Computed values

Crystal; Symmetry; System; Theory; Thermopower at 300 K for a doping level of 1e+18 cm⁻³ [μV K⁻¹]; Thermopower at 300 K for a doping level of 1e+19 cm⁻³ [μV K⁻¹]; Thermopower at 300 K for a doping level of 1e+20 cm⁻³ [μV K⁻¹]; Thermopower at 300 K for a doping level of 1e+21 cm⁻³ [μV K⁻¹]
orthorhombic AgYSrSeS2; Cmcm; p-type carriers; HSE06+SOC; 489; 296; 144; 56